First-principles data

Crystal	Space group	Theory	Polarization anisotropy of the absorption onset [eV]	High-frequency dielectric constant ε$_{∞}$ in the independent-particle approximation	Maximum theoretical power conversion efficiency (PCE) of a solar absorber layer 500 nm thick [%]	Linear absorption coefficient at a wavelength of 589 nm [per μm]
Cu$_{2}$In$_{2}$TeS$_{3}$	No. 5	r2SCAN with independent particles and HSE06's gap	0.05	8.40	31.1	8.23
Be5Te3Se2	I-4m2	r2SCAN with independent particles and HSE06's gap	0.19	6.39	1.0	0.00